First-principles data

| crystal | symmetry | method | remark | result |
|---|---|---|---|---|
| CuPdTe4 | P2/m | r²SCAN+rVV10 | - | Cu 3d projected DOS at the Fermi level (states/eV per Cu atom) 0.33; Pd 4d projected DOS at the Fermi level (states/eV per Pd atom) 0.33; Te 5s projected DOS at the Fermi level (states/eV per Te atom) 0.030; Te 5p projected DOS at the Fermi level (states/eV per Te atom) 0.62 |
| C16H12S2 | P2_1 | r²SCAN+D3(BJ)-ATM | doubtful | effective mass of electrons 5.69 m0 |